Calculated properties

r2SCAN+rVV10 run on amorphous As44Ge20Se36 (remark: a learned potential made the glass; this method failed its lab check; its conductivities tend to be low) finished: Allen–Feldman thermal conductivity κAF at 300 K = 0.157 W/m·K, heat diffusivity at 300 K = 0.113 mm²/s
r2SCAN+rVV10 run on amorphous Zn76Sn18Ga6 oxide (remark: a learned potential made the glass; this method failed its lab check; its conductivities tend to be low) finished: Allen–Feldman thermal conductivity κAF at 300 K = 0.782 W/m·K, heat diffusivity at 300 K = 0.290 mm²/s
r2SCAN+rVV10 run on amorphous Sb39Te61 (remark: a learned potential made the glass; this method failed its lab check; its conductivities tend to be low) finished: Allen–Feldman thermal conductivity κAF at 300 K = 0.161 W/m·K, heat diffusivity at 300 K = 0.141 mm²/s
r2SCAN+rVV10 run on amorphous 71SiO2–25.8Y2O3–3.2B2O3 (mol%) (remark: a learned potential made the glass; this method failed its lab check; its conductivities tend to be low) finished: Allen–Feldman thermal conductivity κAF at 300 K = 0.711 W/m·K, heat diffusivity at 300 K = 0.351 mm²/s
r2SCAN+rVV10 run on amorphous 77Ta2O5–23ZrO2 (mol%) (remark: a learned potential made the glass; this method failed its lab check; its conductivities tend to be low) finished: Allen–Feldman thermal conductivity κAF at 300 K = 0.693 W/m·K, heat diffusivity at 300 K = 0.314 mm²/s
r2SCAN+rVV10 run on amorphous 63.9Al2O3–19.7HfO2–16.4SrO (mol%) (remark: a learned potential made the glass; this method failed its lab check; its conductivities tend to be low) finished: Allen–Feldman thermal conductivity κAF at 300 K = 1.02 W/m·K, heat diffusivity at 300 K = 0.439 mm²/s
r2SCAN+rVV10 run on amorphous Ge30Te43Se27 (remark: a learned potential made the glass; this method failed its lab check; its conductivities tend to be low) finished: Allen–Feldman thermal conductivity κAF at 300 K = 0.130 W/m·K, heat diffusivity at 300 K = 0.107 mm²/s
r2SCAN+rVV10 run on amorphous Si0.61Al0.24Ca0.15O1.346N0.256 (remark: a learned potential made the glass; this method failed its lab check; its conductivities tend to be low) finished: Allen–Feldman thermal conductivity κAF at 300 K = 0.964 W/m·K, heat diffusivity at 300 K = 0.496 mm²/s